Computed values

YSc$_2$GaN$_4$ (space group Pmm2, #25) by r²SCAN+rVV10 → electron effective mass 0.75 m_0
SrHgGeSe4 (space group Ama2) by GLLB-SC → electron effective mass 0.49 m_0
GeSi$_2$O$_6$ (space group C222, #21), -0.8% biaxial strain in the (001) plane by mBJ → electron effective mass 0.66 m_0
AuAt (space group C2/m, #12) by r²SCAN+rVV10 → electron effective mass 0.27 m_0